With DFT (r2SCAN), we obtain for an albite AlNaSi3O8(100) slab a valence band maximum below the vacuum level of 6.70 eV. With DFT (PBEsol), we obtain for ThZrTiO6 (Cm) an atomic volume of 13.6 Å^3/atom. Calculations on holes in cadmium hydrazinium sulfate (P-1, No. 2) with r2SCAN with spin–orbit coupling yield a Seebeck coefficient at 600 K and a carrier concentration of 1e+18 cm⁻³ of 758 μV/K, a Seebeck coefficient at 600 K and a carrier concentration of 1e+19 cm⁻³ of 560 μV/K, a Seebeck coefficient at 600 K and a carrier concentration of 1e+20 cm⁻³ of 362 μV/K and a Seebeck coefficient at 600 K and a carrier concentration of 1e+21 cm⁻³ of 170 μV/K. With DFT (r2SCAN), we obtain for titanium rhodium nitride (Ti3RhN) (Pm-3m, No. 221) an imaginary part of the interband dielectric function at 3 eV of 21 and an imaginary part of the interband dielectric function at 5 eV of 8.9. Calculations on copper rhenium chloride (CuReCl6) (C2/m, No. 12) with DFT (r2SCAN) yield an average on-site plus induced spin moment μ_s per Cu of 0.70 Bohr magnetons and an average on-site plus induced spin moment μ_s per Re of 2.69 Bohr magnetons. With DFT (r2SCAN), we obtain for Ta4BC (P2/m, No. 10) an electric field gradient V_zz at B of 0.07 ×10²¹ V/m², an asymmetry parameter η of the B EFG tensor of 0.11, a B NQCC (absolute value) of 0.064 MHz, a highest nuclear quadrupole resonance frequency of boron of 0.032 MHz, an electric field gradient V_zz at C of 0.09 ×10²¹ V/m² and an asymmetry parameter η of the C EFG tensor of 0.31. Calculations on intermetallic Ba2MgGa4Sn3 (P-4m2, No. 115) with DFT (r2SCAN) yield a formation energy from the elements of -0.43 eV atom⁻¹. Experiment gives CdTe (F-43m) a refractive index of 2.7 (at 3000 nm). Calculations on zinc-blende cadmium telluride (F-43m, No. 216) with r2SCAN and r2SCAN+rVV10 yield a max. EO coefficient r_ij of 6.51 pm/V, a largest product of the cubed refractive index and the Pockels coefficient of 133 pm/V, a highest n³r normalized by the relative permittivity in the field direction of 12.8 pm/V and a refractive index of 2.736. Calculations on iridium zinc silicide (IrZn2Si) (P63/mmc, No. 194) with DFT (r2SCAN) yield a reflectance dip wavelength of 690 nm and a reflectance at the dip minimum of 37 %. Calculations on RbCeMgTe3 (Cmcm) with hybrid DFT (HSE06) yield a calculated band gap of 2.53 eV. With r2SCAN+rVV10 with HSE06 band edges, we obtain for F-43m ScPtSb(110) on Fm-3m CaF2(110) a valence-band edge of the film above that of the substrate of 7.04 eV and a conduction-band edge of the film above that of the substrate of -1.68 eV. Calculations on the 119Sn Mössbauer spectrum of BaSn(BO3)2 (R-3) with DFT (r2SCAN) yield a Sn IS vs. CaSnO3 or SnO2 of -0.10 mm/s, a Sn Mössbauer ΔE_Q of -0.08 mm/s, an electric field gradient V_zz at Sn of 1.02 ×10²¹ V/m² and an asymmetry parameter η of the Sn EFG tensor of 0.00. With PET-OMAD-S+D3(BJ) (machine-learned potential), we obtain for aluminum gallium sulfide (AlGaS2) (Cm, No. 8) a G_VRH of 23.40 GPa, a modulus of elasticity (Hill average) of 59.12 GPa and a Poisson's ratio (Voigt–Reuss–Hill average) of 0.263. Calculations on intermetallic Pd12AgAl3 (P4/mmm, No. 123) with DFT (r2SCAN) yield an unscreened free-electron (Drude) plasma energy of 4.21 eV, a lowest bare plasma energy over all polarisations of 4.15 eV, a −ε_1/ε_2 at 633 nm of 0.41, a solar absorptance of an opaque sample of 33 %, a T_vis of a 10 nm film of 23 % and a hyperbolic bandwidth of 0.00 eV. With DFT (PBEsol), we obtain for NbSbP2O10 (P4mm, No. 99) ((001) plane strained biaxially by -1.6%) a lowest optical phonon frequency at Γ (imaginary shown as negative) of -116.7 cm⁻¹, a ⟨ε_∞⟩ of 4.013, a polarization-averaged long-wavelength refractive index of 2.003 and a birefringence n_∥ − n_⊥ relative to the optic axis of 0.010. With r2SCAN+rVV10, we obtain for BeO(11−20) (wurtzite type) with a Be(0001) overlayer (remark: this method failed a lab check: a work of adhesion's change between two substrates) a separation work of 0.550 J/m², a work of adhesion W_ad (at most 2γ_metal) of 0.546 J/m² and a contact angle θ of 137 degrees. With r2SCAN+SOC, we obtain for Ge substituting for Ga (site 1 of 3) in La2Au3ZnGa4 (P-4m2) (1 in 16) (remark: doubtful: it includes the strain energy of another functional's geometry) a ΔE_sub of 0.35 eV. With r2SCAN+U, we obtain for titanium niobium fluoride (TiNbF6) (I4/mmm, No. 139) a single-crystal elastic constant C11 of 144 GPa, a single-crystal elastic constant C12 of 115 GPa, a single-crystal elastic constant C13 of 17.1 GPa, a single-crystal elastic constant C33 of 261 GPa, a single-crystal elastic constant C44 of 5.9 GPa and a single-crystal elastic constant C66 of 124 GPa. Calculations on Y10C3Bi4 (I4/mmm) with r2SCAN+rVV10 yield an imaginary part of the interband dielectric function at 0.5 eV of 51, an imaginary part of the interband dielectric function at 0.75 eV of 23, an imaginary part of the interband dielectric function at 1 eV of 21, an imaginary part of the interband dielectric function at 1.25 eV of 19, an imaginary part of the interband dielectric function at 1.5 eV of 12 and an imaginary part of the interband dielectric function at 2 eV of 6.3. With r2SCAN+rVV10, we obtain for Ga2HgSi4Se2 (P63/mmc, No. 194) a calculated band gap of 1.29 eV. As measured, FeSe2 (Pnnm) has a band gap of 0.9 eV. With hybrid DFT (HSE06), we obtain for orthorhombic iron diselenide a calculated band gap of 1.64 eV. Calculations on intermetallic Mg5Al (P1, No. 1) with DFT (r2SCAN) yield a resistivity–mean free path product along the worst axis of 12.3 ×10⁻¹⁶ Ω m². Calculations on electrons in beta-gold monoselenide (C2/m, No. 12) with HSE06 with spin–orbit coupling yield a Seebeck coefficient at 600 K and a carrier concentration of 1e+18 cm⁻³ of -88 μV/K, a Seebeck coefficient at 600 K and a carrier concentration of 1e+19 cm⁻³ of -166 μV/K and a Seebeck coefficient at 600 K and a carrier concentration of 1e+20 cm⁻³ of -133 μV/K. With hybrid DFT (HSE06), we obtain for barium calcium selenide (Ba2CaSe3) (Fddd, No. 70) a calculated band gap of 2.74 eV. Calculations on BeSiAsP (Cc, No. 9) (evaluated at temperature T = 600 K) with DFT (r2SCAN) yield a lattice thermal conductivity κ_L in the a direction of 30 W m⁻¹ K⁻¹, a κ_L along b of 30 W m⁻¹ K⁻¹ and a κ_lat (c axis) of 32 W m⁻¹ K⁻¹. Calculations on the W_{Hf}-H_{i} complex in HZO (Pc, No. 7) (alloy with ordered site occupancy) with hybrid DFT (HSE06) (remark: some electrons of W_Hf–H_i(-3) may be the host's own) yield a metastable transition level ε(3−/4−) measured from the VBM of 5.51 eV and a metastable transition level ε(3−/4−) measured down from the CBM of 0.08 eV. Calculations on tantalum iridium silicide (TaIrSi) (F-43m, No. 216) (evaluated at temperature T = 300 K) with DFT (r2SCAN) yield a κ_L of 50 W m⁻¹ K⁻¹, a lattice thermal conductivity κ_pure of isotopically pure material of 50 W m⁻¹ K⁻¹, a lattice thermal conductivity of a polycrystal with 100 nm grains of 19 W m⁻¹ K⁻¹, a lattice thermal diffusivity of 23 mm²/s, a heat capacity at constant volume (C_v) of 2.18 MJ/(m³ K) and a heat-capacity-weighted anharmonic linewidth-to-frequency ratio in percent of 0.27. With HSE06 with spin–orbit coupling, we obtain for holes in As2SeS2 (P21/c) a Seebeck coefficient at 300 K and a carrier concentration of 1e+18 cm⁻³ of 568 μV/K, a Seebeck coefficient at 300 K and a carrier concentration of 1e+19 cm⁻³ of 371 μV/K, a Seebeck coefficient at 300 K and a carrier concentration of 1e+20 cm⁻³ of 185 μV/K and a Seebeck coefficient at 300 K and a carrier concentration of 1e+21 cm⁻³ of 55 μV/K. Calculations on Ba2InNbO6 (P4mm) with at 0 K, r2SCAN+rVV10 yield a largest component of the clamped Pockels tensor of 12.67 pm/V, a maximum clamped electro-optic figure of merit n³r of 118.3 pm/V and a maximum clamped electro-optic figure of merit n³r/ε (ε along the field) of 3.60 pm/V. Calculations on intermetallic TiPd3In (C2/c, No. 15) with DFT (r2SCAN) yield an elastic shear modulus of 48.7 GPa, a modulus of elasticity in tension of 133 GPa, a transverse contraction ratio of 0.36, a density of 10 g cm⁻³, a bulk modulus (K) of 162 GPa and a Ranganathan–Ostoja-Starzewski anisotropy index of 1.9. Calculations on silver(II) fluoride (Immm, No. 71) (+4.5% (010) biaxial strain, out-of-plane dimension fixed) with r2SCAN+D3(BJ) yield a mean density of states in a window of roughly ±0.2 eV centred on E_F of 0.461 states/eV per atom, a mean carrier speed at the Fermi energy of 2.544 10⁵ m/s, a strain-induced change in total energy of 28.87 meV per atom and an average in-plane normal stress (+ tensile, − compressive) of 7.454 GPa. With DFT (PBEsol), we obtain for Cd3Hg2ZnTe6 (P3m1) (+2.4% biaxial strain in the (0001) plane, other dimensions held) (remark: doubtful: two programs disagree under PBEsol) a strain-induced change in total energy of 10.42 meV per atom.